Computed values

Compound & Symmetry & Case & Method & Remark & Result \\
\hline
monoclinic LiPdF$_5$ & C2/c & - & DFT-HSE06 & - & calculated smallest direct band-gap energy E$_g$,dir 2.42 eV; calculated electronic band gap E$_g$ with SOC included 2.43 eV \\
orthorhombic Rh$_2$Ni$_3$ & Immm & - & PET-OMat-S (machine-learned potential) & - & bulk modulus B$_0$ 197 GPa \\
cubic Ti$_3$VRe$_2$O & Fd$\bar{3}$m & - & DFT-r2SCAN & - & bulk modulus B$_0$ 229 GPa \\
tetragonal YPd$_4$Si$_2$ & P4$_2$/mnm & - & DFT-r2SCAN & - & electric field gradient V$_{zz}$ at Y 4.64 ×10²¹ V/m²; electric field gradient asymmetry η at the yttrium nucleus 0.74; electric field gradient V$_{zz}$ at Pd -5.17 ×10²¹ V/m²; electric field gradient asymmetry η at the palladium nucleus 0.50; absolute value of eQV_zz/h at the palladium nucleus 82.6 MHz; maximum palladium nuclear quadrupole resonance (NQR) frequency 23.7 MHz \\
Be2GeSiP4 & I-4 & neutral Ge vacancy, Ge-rich & DFT-r2SCAN & ends as P on Ge's site beside a vacancy of P & energy of formation 3.1 eV \\
rhombohedral InAsF$_6$ & R$\bar{3}$ & V$_{F}$ center & r2SCAN with HSE06 band edges & further charges may be stable & E$_{ZPL}$ (electron capture, initial charge 0) 2.96 eV; structural relaxation energy after a defect of charge 0 captures an electron 1.65 eV; average phonon energy ⟨ħω⟩ for electron trapping at a defect of charge 0 35 meV; classical electron capture barrier ΔE$_b$ (initial charge 0) 0.26 eV; PL peak position for radiative electron capture by the 0 charge state 1.31 eV; PL band width W(300 K) for electron capture by the 0 state 0.74 eV \\
rhombohedral ordered ZnTe$_{0.25}$Se$_{0.75}$ & R3m & F$_{Te}$ center, in the growth that favours it most & r2SCAN+rVV10 with HSE06 band edges & - & E$_{form}$ (E$_F$ at midgap) 0.96 eV \\
wurtzite ZnO & P63mc & Ag on Zn's site next to In on Zn's site & DFT-HSE06 & shallow levels aren't counted & highest charge state in which the defect is stable 1 e; lowest stable charge state q$_{min}$ 0 e \\